C12H10Cl2HgN2O4 (P-1) by r2SCAN+D3(BJ) => conventional cell volume (31 atoms) 340.7 Å³
B1 InSe by r2SCAN-L => volume of the unit cell 204.8 Å³, number of atoms in the cell 8
Mo2Cr2C3 (C2/m) by DFT-PBEsol => unit-cell volume (14 atoms) 144.1 Å³
β-ZnNi (Pm-3m) by PET-OMat-S (machine-learned potential) => volume of the unit cell (2 atoms) 24.04 Å³, volume per atom 12.02 Å³
Al3NiHf2 (R-3m) by DFT (LDA) => unit cell volume (hexagonal axes) 279.1 Å³, number of atoms in the cell 18
Bi2MnSr3O9 (P-3m1) by CHGNet 0.3.0 (machine-learned potential) => unit cell volume 222.6 Å³, number of formula units Z 1, volume per atom 14.84 Å³
In2YBa3O4 (P21/m) by DFT-PBEsol => cell volume (20 atoms) 444.0 Å³
Sn9Si3O16 (C222) by DFT-PBEsol => conventional cell volume (56 atoms) 798.7 Å³